rutile-type CaBr2 | DFT-PBEsol | ε_s 8
monoclinic NbSb2 (20-1)/monoclinic Sb2AsS2 (20-1) | r2SCAN+rVV10 (remark: this method failed a lab check: work of separation) | interface separation energy 0.486 J m-2
Fe4Ta2O9 (No. 9) | r2SCAN+U | average Bader charge of Fe 1.49 e | average Bader charge of Ta 2.96 e | average Bader charge of O -1.32 e
Ag3MnCr8S16 (No. 160) | DFT (r2SCAN) | incompressibility 88 GPa
CaCr4(PO4)4 (P1) | r2SCAN+U | NN P–O separation 1.49 Å | NN Cr–O separation 1.94 Å | NN Ca–O separation 2.41 Å
Li3Pb2NpS6 (No. 12) | DFT (r2SCAN) | electron effective mass along the a axis 8.1 m₀ | b-axis electron effective mass 37 m₀
InCrAsO6 (No. 102) | hybrid DFT (HSE06) | computed energy gap 1.7 eV
α-ThSi2-type LaGe2 | PET-MAD-S 1.6 (machine-learned potential) | wavenumber of the lowest-lying optical phonon at the Brillouin zone centre (negative if imaginary) -28.52 cm-1
CN2OTe2 (P212121) | rev-vdW-DF2 | formation energy per atom 0.4 eV per atom
MoSbO4 (No. 109) | r2SCAN+U | D_calc 6.50 g/cm³ | E_hull (compound itself excluded from the hull) 8 meV/atom
ordered In0.8Al0.2N (No. 160) | DFT-PBEsol | wavenumber of the lowest-lying optical phonon at the Brillouin zone centre (negative if imaginary) 53.87 cm-1
D023 Pd3In(101) slab, outermost layer Pd, subsurface Pd and In | DFT (r2SCAN) | WF 4.4 eV
L12 Cu3Al(110) slab | DFT (r2SCAN) | WF 4.6 eV
pyrite-type GeN2 (Pa-3), (100) surface, ending in N over Ge | DFT (r2SCAN) | computed surface band gap 1.61 eV
KBePO4 (No. 33), C substituting for O (CO), site 4a: 0.01 0.59 0.01 | r2SCAN with HSE06 band edges | emission FWHM at 300 K for hole capture in charge state 0 0.88 eV
PbS2 (No. 205) | r2SCAN and r2SCAN+rVV10 (remark: has imaginary modes) | clamped-ion dielectric permittivity ε(∞) 8.77 | refraction index 2.96 | birefringence Δn 0.000 | normal-incidence reflectance below the band gap 0.245 | α_e 14.1 Å³ per formula unit | largest ω_LO among the polar modes 189 cm-1
Ti2WAl2 (No. 12), under an applied pressure of 10 GPa | EAM (force field) (remark: doubtful: it relaxed to a cell whose proportions differ from the given one's by over 8%) | volume 16 Å³ per atom
TiSnS3 (No. 11) | r2SCAN+rVV10 | average Bader charge of Ti 1.82 e | average Bader charge of Sn 1.17 e | average Bader charge of S -1.00 e
KAgCeF6 (P-3) | DFT (r2SCAN) | energy above the convex hull 0.0 meV/atom | atomization energy per atom 4.67 eV per atom | D_calc 4.97 g/cm³
tetragonal ZrO2 (001)/monoclinic MgGeO3 (110) | r2SCAN+rVV10 | interface separation energy 1.55 J m-2 | shortest interfacial contact distance 1.96 Å | interface dipole barrier 0.448 eV
TiW3Fe4 (No. 229), double counting: fixed, bands: r2scan, kelvin: 600 | r2SCAN+DMFT at 600 K with a fixed double counting, paramagnetic | PM-state E_gap (DMFT) 0.0 eV
TeSe3O (P1), F on O's site, site 1a at 0.77 0.61 0.89, in the growth that favours it most | r2SCAN+rVV10 with HSE06 band edges (remark: further charges may be stable) | defect formation energy of the -1 charge state for E_F at the valence band edge 1.31 eV
Ti3NiGa2C (No. 227) | DFT (r2SCAN) | 450 nm reflectance 44 % | 550 nm reflectance 46 % | 633 nm reflectance 53 % | 650 nm reflectance 54 %
Y2Au5F21 (No. 13) | hybrid DFT (HSE06) | computed E_g (direct) 4.16 eV | computed electronic band gap E_g with SOC included 4.03 eV | computed SOC-corrected minimum direct gap 4.08 eV